1. NbTiO$_{4}$ [P4/mmm]: PBEsol (remark: another spin order may be lower) net moment per formula unit 0.99 μB
2. Sr$_{2}$MnP$_{2}$O$_{8}$ [C2/m]: PBE+U net moment per formula unit 0.00 μB
3. BaFe$_{2}$O$_{4}$ [P$\bar{6}$2c]: r2SCAN+U net moment per formula unit 0.00 μB
4. LiMoN$_{2}$ [P6$_{3}$/mmc]: r2SCAN (remark: the magnetic order is undecided) net moment per formula unit 0.27 μB
5. BAs$_{3}$O$_{6}$ [P$\bar{1}$]: HSEsol net moment per formula unit 0.00 μB
6. AgCuMgAlSe$_{4}$ [I$\bar{4}$]: r2SCAN+rVV10 (remark: the magnetic order is undecided) net moment per formula unit 0.74 μB
7. Ti$_{3}$NbGa$_{2}$ [P$\bar{3}$m1]: r2SCAN net moment per formula unit 0.44 μB
8. Sr$_{3}$VCr$_{2}$O$_{9}$ [P6$_{3}$/mmc]: PBE+U net moment per formula unit 0.00 μB
9. Ti$_{3}$Co$_{3}$IrAl [C222$_{1}$]: HSE06 (remark: another spin order may be lower) net moment per formula unit 3.00 μB
10. Pa3Ni6Ga5 [Immm]: r2SCAN net moment per formula unit 0.00 μB
11. HfZr$_{3}$Ti$_{4}$Mn$_{4}$Ru$_{4}$ [P$\bar{4}$3m]: r2SCAN (remark: doubtful; another spin order may be lower) net moment per formula unit 3.23 μB
12. CaTh(AsO$_{4}$)$_{2}$ [I$\bar{4}$m2]: r2SCAN net moment per formula unit 0.00 μB
13. CdTaSbO$_{6}$ [P312]: HSE06 net moment per formula unit 0.00 μB
14. TiSe [Pnma]: r2SCAN+rVV10 net moment per formula unit 0.00 μB
15. rhombohedral ZnIn$_{2}$S$_{4}$: r2SCAN+rVV10 net moment per formula unit 0.00 μB
16. CsYMnCl$_{6}$ [P312]: PBEsol net moment per formula unit 5.00 μB
17. SrCrO(AsO$_{4}$) [C2/c]: r2SCAN+U net moment per formula unit 0.00 μB
18. Rb$_{3}$Ti$_{8}$O$_{8}$N$_{4}$ [P2$_{1}$/m]: r2SCAN net moment per formula unit 0.00 μB
19. Ir$_{4}$Co$_{5}$Ni [P$\bar{6}$m2]: LDA (remark: another spin order may be lower) net moment per formula unit 9.11 μB
20. Cr$_{2}$SeS$_{3}$ [P3m1]: r2SCAN+rVV10 net moment per formula unit 0.00 μB
21. FeNi$_{3}$ [Pmmm]: r2SCAN net moment per formula unit 5.03 μB
22. Fe$_{3}$Rh [Fm$\bar{3}$m]: r2SCAN net moment per formula unit 9.58 μB
23. Rb$_{4}$PbO$_{4}$ [P$\bar{1}$]: r2SCAN net moment per formula unit 0.00 μB
24. Ba$_{2}$YF$_{7}$ [C2/c]: r2SCAN0 net moment per formula unit 0.00 μB